DFT results

Calculations on IrO2F (Cc, no. 9) with r2SCAN meta-GGA yield a centroid of the Ir-projected phonon DOS of 197 cm-1, a centroid of the O-projected phonon DOS of 479 cm-1 and a centroid of the F-projected phonon DOS of 336 cm-1.

Calculations on AgCuHfSe3 (Cmcm) with r2SCAN meta-GGA yield an electric field gradient (EFG) V_zz at silver nuclei of -1.55 ×10²¹ V/m², an Ag-site field-gradient asymmetry parameter of 0.31, an electric field gradient (EFG) V_zz at copper nuclei of 0.84 ×10²¹ V/m², a Cu-site field-gradient asymmetry parameter of 0.42, a magnitude of the Cu quadrupole coupling constant of 4.44 MHz and a maximum copper nuclear quadrupole resonance (NQR) frequency of 2.28 MHz.

With r2SCAN meta-GGA, we obtain for Ga4MnZnS8 (C2, no. 5) an RMS atomic displacement (Ga, a axis, 298 K) of 0.100 Å, a r.m.s. amplitude of vibration of gallium parallel to the b axis at 298 K of 0.095 Å, a u_rms of Ga along c at 298 K of 0.098 Å, an RMS atomic displacement (S, a axis, 298 K) of 0.101 Å, a r.m.s. amplitude of vibration of sulfur parallel to the b axis at 298 K of 0.101 Å and a u_rms of S along c at 298 K of 0.098 Å.

With TASK, we obtain for barium zincate (Cmcm, no. 63) (-1% biaxial strain parallel to (001)) a calculated lowest direct band-gap energy E_dir of 3.893 eV.

With r2SCAN+U, we obtain for MnCoBi2O6 (P2_1/c, no. 14) a net magnetic moment μ of 0.60 Bohr magnetons per atom.

With DFT (PBEsol), we obtain for Pt9FeMo2 (P4/mmm, no. 123) (lattice fixed to that of Cr2FePt9) (remark: doubtful) a v_t (polycrystal) of 2.524 km/s and a θ_D from elastic constants of 346.3 K.

Calculations on a (102) slab of BeHgSe2 (I-42d, no. 122) (terminated by Se over Hg2Be2Se2, from the bulk band edges) with HSE06 hybrid DFT yield a CBM depth below vacuum of 4.28 eV.

With r2SCAN meta-GGA, we obtain for Ni4NbP16 (C2/c, no. 15) a shortest P–P bond length of 2.20 Å, a d_NN(Ni–P) of 2.22 Å and a d_NN(Nb–P) of 2.53 Å.

Calculations on a (100) slab of NaCsPo (P4/nmm, no. 129) (8.0 Å slab) with r2SCAN meta-GGA yield a calculated band gap E_g of 1.71 eV.

With HSE06 with spin–orbit coupling, we obtain for electron transport in Ru3ZrC (Pm-3m, no. 221) a S at carrier concentration 1e+18 cm⁻³ and T = 600 K of 0 uV/K, a S at carrier concentration 1e+19 cm⁻³ and T = 600 K of 0 uV/K, a S at carrier concentration 1e+20 cm⁻³ and T = 600 K of 0 uV/K and a S at carrier concentration 1e+21 cm⁻³ and T = 600 K of -1 uV/K.

With r2SCAN meta-GGA, we obtain for In3PdRh2Y3 (P-62m, no. 189) a bulk modulus K of 103 GPa.

Calculations on Sn2Ga3RhLa3 (P-62m, no. 189) with r2SCAN meta-GGA yield a lanthanum 5d occupation number per atom of 2.2, a mean energy of the filled lanthanum 5d states measured from the Fermi level of -2.29 eV, a lanthanum 4f occupation number per atom of 0.2, a mean energy of the filled lanthanum 4f states measured from the Fermi level of -1.75 eV, a rhodium 4d occupation number per atom of 8.2 and a mean energy of the filled rhodium 4d states measured from the Fermi level of -2.59 eV.

With DFT (PBEsol), we obtain for CdMgSeTe (R3m, no. 160) (+2% biaxial strain parallel to (10-10)) a strain-induced change in total energy of 4.359 meV/atom and a mean in-plane normal stress in the tension-positive convention of 1.205 GPa.

With HSE06 hybrid DFT, we obtain for a (105) slab of Hf3Ba4O10 (I4/mmm, no. 139) (terminated by a half-occupied layer of Ba2O over O, from the bulk band edges) a CBM depth below vacuum of -0.19 eV.

Calculations on TiEuSiO5 (C2/c, no. 15) with r2SCAN meta-GGA yield a formation energy of -3.31 eV/atom.

With r2SCAN meta-GGA, we obtain for Sc2YLa (Fm-3m, no. 225) an average Bader charge of La of 0.28 e, an average Bader charge of Y of 0.78 e and an average Bader charge of Sc of -0.53 e.

Calculations on a (11-20) slab of LuCa2SbO6 (R-3, no. 148) (11.4 Å slab) with r2SCAN+D4 (remark: doubtful: it includes the strain energy of another functional's geometry) yield an E_surf of 1.47 J/m².

With r2SCAN meta-GGA, we obtain for Cr4AlC2P (P-6m2) a bulk modulus K of 146 GPa.

Calculations on GaAu4Ag4 (I4/mmm, no. 139) with r2SCAN meta-GGA yield a silver 4d occupation number per atom of 9.8, a mean energy of the filled silver 4d states measured from the Fermi level of -4.88 eV, a gold 5d occupation number per atom of 9.8, a mean energy of the filled gold 5d states measured from the Fermi level of -4.44 eV, a gallium 4s occupation number per atom of 1.5 and a mean energy of the filled gallium 4s states measured from the Fermi level of -6.54 eV.

Calculations on alpha-AgVO3 (C2/c) with GW (G₀W₀@r2SCAN) yield a calculated minimum direct band gap of 3.51 eV, a renormalisation factor Z at the valence-band maximum of 0.72, a quasiparticle residue at the bottom of the conduction band of 0.71, a calculated energy gap including spin-orbit interaction of 3.26 eV and a calculated spin-orbit-corrected direct band-gap energy of 3.47 eV.

With DD-RSH-CAM, we obtain for a Nb-for-Ti substitution in tetragonal perovskite barium titanate (remark: further charges may be stable; By its imaginary polar vibration the perfect crystal would distort at 0 K, and these numbers are for the undistorted form) a ZPL (h⁺ capture at q = 0) of 3.87 eV, a reorganisation energy λ for hole capture by a centre of charge 0 of 1.03 eV, a mean phonon energy ħω for hole capture at q = 0 of 87 meV, a lower limit on the Huang–Rhys factor for hole capture by a center of charge 0 of 11.8, a classical barrier height E_b for nonradiative h⁺ capture at q = 0 of 1.96 eV and a photoluminescence peak energy for radiative recombination of a valence-band hole with the defect in charge state 0 of 2.84 eV.

With Boltzmann equation in the hybrid HSE06, we obtain for Li2EuGeSe4 (I-42m) (temperature: 300) an avg. phonon linewidth/frequency (300 K, BTE, HSE06) of 2.48 % and a relative coherence contribution to the lattice thermal conductivity at 300 K (BTE, HSE06) of 6.16 %.

Calculations on a (110) slab of Cu4SiP8 (I4_1/a, no. 88) (terminated by Cu over P, Cu and P, from the bulk band edges) with HSE06 hybrid DFT yield a CBM depth below vacuum of 3.80 eV.

Calculations on an Ag (111)/SnSe2 (0001) junction with r2SCAN+rVV10 yield a closest atomic contact across the interface of 2.56 Å and an interface dipole of -0.81 eV.

With r2SCAN meta-GGA, we obtain for CoNi2Cu2 (P-3m1) a net magnetic moment μ of 0.64 Bohr magnetons per atom.

Calculations on ZrCu2Te3 (P2_1/m, no. 11) with r2SCAN+rVV10 yield a tellurium 5p occupation number per atom of 4.5 and a mean energy of the filled tellurium 5p states measured from the Fermi level of -3.32 eV.

Calculations on Ga4AlSb5 (R3m) with r2SCAN+rVV10 (remark: without LO-TO splitting) yield a highest Γ-point phonon frequency of 329 cm-1.

With HSE06 hybrid DFT, we obtain for ScCs3Sb2 (Ibam, no. 72) a calculated minimum direct band gap of 1.32 eV, a calculated energy gap including spin-orbit interaction of 1.30 eV and a calculated spin-orbit-corrected direct band-gap energy of 1.30 eV.

Calculations on Ga7S10 (R32) (at 600 K) with r2SCAN meta-GGA yield a κ_L ∥ a (within one 100 nm grain) of 1.1 W/(m·K), a lattice thermal conductivity along the b axis within a single 100 nm grain of 1.1 W/(m·K) and a κ_L ∥ c (within one 100 nm grain) of 2.0 W/(m·K).

Calculations on BiPt4Sr2As3 (P-4m2, no. 115) with r2SCAN meta-GGA yield a reflectance at a wavelength of 450 nm of 35 %, a reflectance at a wavelength of 550 nm of 46 %, a reflectance at a wavelength of 633 nm of 50 % and a reflectance at a wavelength of 650 nm of 51 %.

With r2SCAN meta-GGA, we obtain for zinc oxide (F-43m, no. 216) a calculated band gap E_g of 1.12 eV. Experimentally, it has a band gap of 3.27 eV (zinc blende).

Calculations on Co2Ta4N (Fd-3m, no. 227) with r2SCAN meta-GGA yield a √⟨u²⟩ per Cartesian component for Ta at 298 K of 0.054 Å, a √⟨u²⟩ per Cartesian component for Co at 298 K of 0.068 Å and a √⟨u²⟩ per Cartesian component for N at 298 K of 0.059 Å.